First-principles data

1. Sr2ZnIrO6 [I4/m]: r2SCAN conventional cell volume 247.4 Å³, number of formula units Z 2
2. rock salt scandium phosphide: LDA conventional cell volume 140.6 Å³, number of formula units Z 4, volume per atom 17.58 Å³
3. rhenium trichloride [R-3m]: PBE0 (remark: it relaxed far from the starting structure) cell volume V (hexagonal axes, 72 atoms) 2272 Å³
4. h-BN [P63/mmc]: LDA unit cell volume 34.81 Å³, number of formula units Z 2